First-principles data

## triclinic C6H6Cl6FeO9Ru2 (space group P-1, no. 2)
r²SCAN+rVV10 results
calculated bandgap energy: 1.2 eV

## HfNbMoAl (space group F-43m)
DFT-r2SCAN results
elastic stiffness C11: 215 GPa
elastic stiffness C12: 145 GPa
elastic stiffness C44: 68.6 GPa

## monoclinic Ca2UO5 (space group P21/c, no. 14)
DFT-HSE06 results
hole Fermi surface complexity factor (HSE06): 0.6
m_h* in the lightest direction (HSE06): 7.62 m0
maximum effective mass of holes over all directions with the HSE06 hybrid functional: 18.26 m0
minimum same-k energy spacing between the topmost valence band and the next near the valence band maximum in HSE06: 0.00 eV
assured N_v*K* for holes (HSE06): 0.4
assured m*_DOS,h (HSE06): 4.14 m0

## monoclinic ScTe2 (space group C2/m, no. 12)
r²SCAN+rVV10 results
elastic stiffness C46: 16.3 GPa

## orthorhombic ScZrAg6 (space group Pmm2, no. 25)
DFT-r2SCAN results
mean atoms-in-molecules (AIM) charge on Sc: 1.62 e
mean atoms-in-molecules (AIM) charge on Zr: 1.62 e
mean atoms-in-molecules (AIM) charge on Ag: -0.54 e

## rhombohedral Pb7S6Se (space group R-3, no. 148)
DD-RSH-CAM results
calculated widest DOS gap near the Fermi level E_F: 0.827 eV
calculated energy separation between the highest filled and lowest empty states: 0.827 eV

## monoclinic Rb3Mn2PaO8 (space group C2, no. 5)
r²SCAN+U results
energy above hull (E_hull): 157 meV/atom
crystal density: 4.88 g/cm3
SOC-corrected formation energy: -2.300 eV atom⁻¹

## trigonal Sr5Ru4O15 (space group P-3c1, no. 165)
r²SCAN and HSE06 results
band center of the strongest IR absorption: 556 cm^-1
intensity of the strongest IR band: 9598 km/mol
total IR intensity: 33097 km/mol
ω_LO,max: 779 cm^-1

## monoclinic Ca2GaRuO6 (space group P21/c, no. 14), for T = 300 K
DFT-r2SCAN results
lattice thermal conductivity κ_L: 6.9 W m-1 K-1
phonon thermal conductivity of the isotopically pure crystal: 7.0 W m-1 K-1
lattice thermal conductivity at a crystallite size of 100 nm: 5.0 W m-1 K-1
lattice thermal diffusivity (D_lat): 2.4 mm²/s
C_V/V: 2.92 MJ/(m³ K)
anharmonic phonon linewidth as a percentage of phonon frequency (weighted by heat capacity): 2.0

## rhombohedral NaHoS2(10-14) covered by hexagonal Nb3Te4(10-10)
r²SCAN+rVV10 results
shortest film–substrate distance: 2.59 angstrom
potential step due to the interface dipole: 0.38 eV

## Pm-3m FeNi3(110) on Pm-3m YPd3(110)
r²SCAN+rVV10 results
work of separation (WoS): 3.54 J m⁻²
shortest film–substrate distance: 2.40 angstrom
Φ(film) − Φ(substrate): 0.347 eV

## chalcopyrite CuGaTe2 (space group I-42d, no. 122), (110) surface plane, outermost layer CuGaTe2, subsurface CuGaTe2, from the bulk band edges
r²SCAN+rVV10 results
surface electron affinity: 4.0 eV